Simulation summary

formula  symmetry  case  theory  remark  dissociative adsorption barrier of gas-phase H₂S (r2SCAN) [eV]
Zr4PtGa  I422  (211) surface  the study of a molecule's splitting in DFT (r2SCAN, on a path from the gas that only a learned potential relaxed)  on the ZrPt side of (211)  0.00